formula	symmetry	system	functional	harmonic heat capacity at 298 K by a learned potential [J/(mol K)]	measured
Pr2C2Te	C2/c	-	a learned potential, harmonic, at constant volume, without any electrons' part, on a structure that the potential relaxed and DFT didn't	105.5	-
TlHfSe2	P-3m1	-	a learned potential, harmonic, at constant volume, without any electrons' part, on a structure that the potential relaxed and DFT didn't	96.4	-
Nb3N4	Cmcm	-	PET-MAD, harmonic, at constant volume, on a structure that the potential relaxed and DFT didn't	130.9	-
tungsten trioxide (WO3)	P6_3/m	-	a learned potential, harmonic, at constant volume, without any electrons' part, on a structure that the potential relaxed and DFT didn't	71.2	WO3 (α): heat capacity = 72.8 J/(mol K) (298 K)
Sr4ZnO5	Pca2_1	-	PET-MAD, harmonic, at constant volume, on a structure that the potential relaxed and DFT didn't	219	-
Sc9Mo11Ge4Si12	Pm	element: Ge	a learned potential, harmonic, at constant volume, on a structure that the potential relaxed and DFT didn't	785	-
Ge2Te	Cmcm	-	PET-MAD, harmonic, at constant volume, on a structure that the potential relaxed and DFT didn't	70.8	-
KH2S3	P1	-	a learned potential, harmonic, at constant volume, on a structure that the potential relaxed and DFT didn't	113.4	-
Ta2CrCo20B6	Fm-3m	-	a learned potential, harmonic, at constant volume, without any electrons' part, on a structure that the potential relaxed and DFT didn't	606	-
NaTlSb2TeS3	P-1	-	a learned potential, harmonic, at constant volume, on a structure that the potential relaxed and DFT didn't	190.4	-
Ca3MoO6	P2_1/c	-	a learned potential, harmonic, at constant volume, without any electrons' part, on a structure that the potential relaxed and DFT didn't	195	-
FeTa2Te6	C2/m	-	PET-OMat, harmonic, at constant volume, on a structure that the potential relaxed and DFT didn't	217.8	-